Computed values

According to HSE06, Cs3Bi3SnS8 (R-3m) has a calculated band gap of 1.74 eV.
At the GLLB-SC level, GaBN2 (P-4m2) shows a calculated band gap of 5.13 eV.
According to r2SCANh, Pb2TmSbO6 (C2/c) (remark: 4f levels left out) has a calculated band gap of 3.98 eV.
According to r2SCAN+rVV10, Ca4Y3ScTe8 (R-3m) has a calculated band gap of 0.00 eV.
According to LDA, the (0 1 0) face of La3NiSi3 (Imm2) (8.7 Å film) has a calculated band gap of 0.00 eV.
At the HSE06 level, Ba6Gd2Te3O18 (I4/mmm) shows a calculated band gap of 4.82 eV.
According to r2SCAN+SOC, the (0 1 0) face of Cu2I3 (Cc) (12.3 Å film) has a calculated band gap of 0.00 eV.
At the HSE06 level, MgNbVO6 (P42nm) shows a calculated band gap of 2.24 eV.
At the HSE06 level, Ba7Cu8HgSi16O48 (C2) shows a calculated band gap of 3.63 eV.
At the r2SCAN+rVV10 level, Rb2Sb3 (Fmmm) shows a calculated band gap of 0.24 eV.
According to TASK, SrMgO4 (C2) (+1% biaxial strain in the (100) plane) has a calculated band gap of 4.41 eV.
At the MVS level, InVO4 (Cmcm) shows a calculated band gap of 3.76 eV.
At the DD-r2SCANH with spin-orbit coupling level, BaLa2PdO5 (P4/mbm) shows a calculated band gap of 4.73 eV.
At the HSE06 level, CaAg2PbCl8 (P2/m) shows a calculated band gap of 0.00 eV.
At the HSE06 level, AgH3F6 (P-1) shows a calculated band gap of 2.29 eV.
According to HSE03, Sr2TaNO3 (Cmcm) (-1.2% biaxial strain in the (010) plane) has a calculated band gap of 1.76 eV.
According to DSH, Al7P6Sb (Cm) (+1.5% uniaxial strain along [010], other dimensions held) has a calculated band gap of 1.49 eV.
At the r2SCAN+rVV10 level, BiP2O6 (Ccce) shows a calculated band gap of 3.34 eV.
According to HSE06, Cs2NaGaH6 (Fm-3m) has a calculated band gap of 2.05 eV.
At the r2SCAN level, Na3AuC4N4 (R3c) shows a calculated band gap of 4.56 eV.
At the HISS level, CaInGeH (P3m1) shows a calculated band gap of 1.07 eV.
According to r2SCAN, NaB15 (I212121) has a calculated band gap of 1.59 eV.
At the HSE06 level, La3Rh3Te4 (I-43d) shows a calculated band gap of 0.00 eV.
According to r2SCANh, Ag8SnAs7Se16 (P-1) has a calculated band gap of 0.00 eV.
According to HSE06, CsRb2CdH5 (I4/mcm) has a calculated band gap of 3.78 eV.
At the r2SCAN+rVV10 level, KBa8Cu8P8 (P2/m) shows a calculated band gap of 0.00 eV.
At the HSE06 level, CsMnCl3·2H2O (Pcca) shows a calculated band gap of 5.54 eV.
At the r2SCAN level, Sc3Sb (Pmmn) shows a calculated band gap of 0.00 eV.
At the HSE06 level, Na2BaPuBr8 (P2/m) shows a calculated band gap of 1.05 eV.
According to r2SCAN+rVV10, Rb5PaSe5 (C2/m) has a calculated band gap of 1.74 eV.
At the PBEsol level, LiLuTe2 (P-3m1) shows a calculated band gap of 0.78 eV.
According to HSE06, TbHS (P-6m2) (remark: 4f levels left out) has a calculated band gap of 2.44 eV.